{"formula": "2H-WS2", "sg": "P63/mmc", "xc": "a model fitted to full electron-phonon transport (PBEsol, on bands fitted to HSE06's, with spin-orbit coupling)", "best power factor with electrons, as a mean over directions, by a model fitted to full matrix elements [μW/(cm K²)]": 43}
{"formula": "chalcopyrite AgGaS2", "xc": "a model fitted to full electron-phonon transport (PBEsol, on bands fitted to HSE06's)", "best power factor with electrons, as a mean over directions, by a model fitted to full matrix elements [μW/(cm K²)]": 5.3}